DFT results

With PET-OMAD-S (machine-learned potential), we obtain for Rb$_{2}$LiRhBr$_{6}$ [P$\bar{3}$m1] a heat of formation of -1.3 eV atom⁻¹. With r2SCAN+D3(BJ)-ATM, we obtain for fluorite-type stannic oxide [Fm$\bar{3}$m] a heat of formation of -1.6 eV atom⁻¹. In the lab, SnO2 (tetragonal, P42/mnm) shows a formation enthalpy of -580.7 kJ/mol (298 K). With r²SCAN, we obtain for HfFeC [P$\bar{6}$2m] a heat of formation of -0.3 eV atom⁻¹. With r²SCAN, we obtain for MnCoP$_{2}$ [Pmc2$_{1}$] a heat of formation of -0.5 eV atom⁻¹. Calculations on C$_{18}$H$_{32}$CdN$_{6}$O$_{8}$ [C2] with r2SCAN+rVV10 yield a heat of formation of -0.4 eV atom⁻¹. Calculations on La$_{3}$Zn$_{4}$Sn$_{2}$ [C2/m] with r²SCAN yield a heat of formation of -0.6 eV atom⁻¹. Calculations on zinc-blende GaAs [F-43m] with r²SCAN yield a heat of formation of -0.5 eV atom⁻¹. In the lab, it shows a formation enthalpy of -17 kcal/mol, or -0.369 eV/atom (298 K). Calculations on Pt$_{3}$SnSb$_{5}$ [P2/m] with r²SCAN yield a heat of formation of -0.5 eV atom⁻¹. With HSE06+D3(BJ), we obtain for TiSn$_{2}$S$_{2}$Se$_{4}$ [C2/m] (remark: doubtful: it includes the strain energy of another functional's geometry) a heat of formation of -0.7 eV atom⁻¹. Calculations on Co$_{2}$NiIr [I$\bar{4}$m2] with r²SCAN yield a heat of formation of 0.0 eV atom⁻¹. Calculations on Fe$_{3}$TeI$_{4}$ [P2$_{1}$3] with r2SCAN+U+rVV10 yield a heat of formation of -0.2 eV atom⁻¹. Calculations on BaRuZnGe$_{2}$ [I$\bar{4}$m2] with r²SCAN yield a heat of formation of -0.4 eV atom⁻¹. With revPBE, we obtain for LaAl [Cmcm] a heat of formation of -0.4 eV atom⁻¹. Calculations on NaGeTaO$_{5}$ [C2/c] with r²SCAN yield a heat of formation of -2.5 eV atom⁻¹. Calculations on In$_{2}$BiSbO$_{8}$ [Immm] with MS1 yield a heat of formation of -1.4 eV atom⁻¹. With r2SCAN+rVV10, we obtain for PdTa$_{2}$O$_{7}$ [Pnna] a heat of formation of -2.3 eV atom⁻¹.